Calculated properties

CuAl2 intermetallic (No. 139)
functional: PBEsol
unit cell volume: 86.06 Å³
number of atoms in the cell: 6

PbHg2CdF8 (I-4m2)
functional: r2SCAN
unit-cell volume (Z = 2): 350.2 Å³
volume per atom: 14.59 Å³

CuSi2P3 (No. 8)
functional: optB86b-vdW
cell volume V: 216.5 Å³
number of atoms in the cell: 12
volume per atom: 18.04 Å³

Y2FeAl4Ge2 (I4/mmm)
functional: r2SCAN
volume of the conventional unit cell: 333.9 Å³
number of atoms in the cell: 18
volume per atom: 18.55 Å³

CoPt2Cu intermetallic (No. 166)
functional: EAM (force field)
unit cell volume (hexagonal axes, 12 atoms): 154.5 Å³

AgInSiSe4 (I-4)
functional: r2SCAN+rVV10
unit-cell volume: 355.7 Å³
number of atoms in the cell: 14

MgBeZn2Te4 (R3m)
functional: HSE06
volume of the unit cell (hexagonal axes): 682.4 Å³
number of formula units Z: 3

Ti2Fe intermetallic (No. 139)
functional: PET-OMat-S (machine-learned potential)
cell volume (6 atoms): 84.87 Å³

Ba2ZrReO6 (barium zirconium rhenium oxide) (No. 225)
functional: r2SCAN
unit cell volume (Z = 4): 560.8 Å³

Cd2NF (No. 141)
functional: SevenNet-l3i5 (machine-learned potential)
conventional cell volume (16 atoms): 249.1 Å³

FePdAs (iron palladium arsenide) (No. 189)
functional: PBE
remark: not the ground state
unit cell volume: 132.3 Å³
number of atoms in the cell: 9

Ca3In2As4 (calcium indium arsenide) (No. 12)
functional: r2SCAN
unit-cell volume (Z = 2): 461.0 Å³
volume per atom: 25.61 Å³

InSn2Se3 (indium tin selenide) (No. 139)
functional: r2SCAN+rVV10
unit cell volume: 314.2 Å³
number of atoms in the cell: 12

B1 CdO
functional: PBEsol
unit-cell volume (Z = 4): 102.9 Å³

BaMnGe (barium manganese germanide) (No. 129)
functional: WC
volume of the conventional unit cell (6 atoms): 163.2 Å³

Cu2MnSnSe4 (copper manganese tin selenide) (No. 82)
functional: r2SCAN+rVV10
unit cell volume (Z = 2): 373.3 Å³

Ca3MgO4 (calcium magnesium oxide) (No. 221)
functional: r2SCAN
unit cell volume: 102.9 Å³
number of atoms in the cell: 8

HfZr3Se8 (hafnium zirconium selenide) (No. 164)
functional: LDA
unit cell volume: 279.5 Å³
number of formula units Z: 1

Ga5InBAs7 (No. 160)
functional: HSE06
unit cell volume (hexagonal axes): 939.3 Å³
number of formula units Z: 3

SrYRh2 intermetallic (No. 59)
functional: PBEsol
volume of the unit cell: 190.3 Å³
number of atoms in the cell: 8

PdRh3 (P4/mmm)
functional: r2SCAN
unit cell volume: 56.08 Å³
number of formula units Z: 1

NdTb2O5 (neodymium terbium oxide) (No. 166)
functional: r2SCAN
cell volume V (hexagonal axes): 343.2 Å³
number of atoms in the cell: 24

Be2CoTe3 (beryllium cobalt telluride) (No. 44)
functional: r2SCAN+rVV10
unit cell volume: 282.8 Å³
number of atoms in the cell: 12

NdTiTe3 (neodymium titanium telluride) (No. 63)
functional: r2SCAN+rVV10
volume of the conventional unit cell: 573.6 Å³
number of formula units Z: 4